{"compound": "lisiguangite (PtCuBiS₃)", "method": "r2SCAN", "refractive indices for light polarised (along a)": 3.973, "refractive indices for light polarised (along b)": 4.248, "refractive indices for light polarised (along c)": 4.226}
{"compound": "La5AgS8", "space_group": "I-4", "method": "r2SCAN", "refractive indices for light polarised (across c)": 2.719, "refractive indices for light polarised (along c)": 2.701}
{"compound": "ordered Hf₀.₅Ti₀.₅S₃", "space_group": "Pm, monoclinic", "method": "r2SCAN", "refractive indices for light polarised (along z)": 2.415, "refractive indices for light polarised (along a)": 2.915, "refractive indices for light polarised (along b)": 3.177}